Calculations on Heusler Ni2MgIn [Fm-3m] with PET-OMat-S (machine-learned potential) yield a conventional cell volume of 235.4 Å³, a number of formula units Z of 4 and a volume per atom of 14.71 Å³.
Calculations on Ba4RhI2Cl [P2/m] with r2SCAN+rVV10 yield a conventional cell volume (Z = 1) of 306.0 Å³.
Calculations on Rb3SeS2 [P321] with r2SCAN+rVV10 yield a conventional cell volume (Z = 2) of 423.1 Å³ and a volume per atom of 35.26 Å³.
With r2SCAN+U, we obtain for tetragonal RbCrF3 perovskite a conventional cell volume of 306.6 Å³ and a number of atoms in the cell of 20.
With DFT (r2SCAN), we obtain for tetragonal SmTlPb2 [I4/mmm] a conventional cell volume (8 atoms) of 228.1 Å³.
With PET-OMat-S (machine-learned potential), we obtain for hexagonal TiNiGa [P-62m] a conventional cell volume of 125.3 Å³ and a number of formula units Z of 3.
Calculations on orthorhombic zirconium(IV) sulfide [Pca21] with HISS+SOC yield a conventional cell volume of 239.1 Å³, a number of atoms in the cell of 12 and a volume per atom of 19.93 Å³.
Calculations on tetragonal Mg4ZrAg5 [P4/mmm] with PET-OMat-S (machine-learned potential) (remark: doubtful: it relaxed to a cell whose proportions differ from the given one's by over 8%) yield a conventional cell volume (Z = 1) of 188.9 Å³.
With MS-B86bl, we obtain for Ti2MoC2Si [P-6m2] a conventional cell volume (Z = 2) of 143.2 Å³ and a volume per atom of 11.93 Å³.
With r2SCAN+U, we obtain for LiNi3W4O16 [P-1] a conventional cell volume (48 atoms) of 510.2 Å³.
Calculations on orthorhombic Ca2RhNiZn [Imm2] with HISS yield a conventional cell volume of 197.6 Å³, a number of formula units Z of 2 and a volume per atom of 19.76 Å³.
With DFT (r2SCAN), we obtain for tetragonal NaLaVO4 [P4/nmm] a conventional cell volume (14 atoms) of 178.9 Å³.
With r2SCAN+rVV10, we obtain for monoclinic TlYCl6 [P21/c] a conventional cell volume (Z = 2) of 423.5 Å³ and a volume per atom of 26.47 Å³.
With HSEsol, we obtain for rock salt lithium hydride a conventional cell volume (8 atoms) of 62.64 Å³ and a volume per atom of 7.830 Å³.
Calculations on rhombohedral Pd2CuSn4 [R-3m] with PET-OMAD-S (machine-learned potential) yield a conventional cell volume (hexagonal axes) of 427.9 Å³ and a number of formula units Z of 3.
With DFT (r2SCAN), we obtain for monoclinic KNa3Al4Ge4O16 [P21] a conventional cell volume (56 atoms) of 767.2 Å³.